In the lab, LiInTe2 (chalcopyrite, I-42d) shows a band gap of 1.46 eV. Within G0W0@r²SCAN, lithium indium telluride [Pmc21, #26] (gap: G0W0, wavelength: 589, thickness: 500) is found to have a calculated target G0W0 bandgap for the scissors-shifted spectrum of 2.24 eV.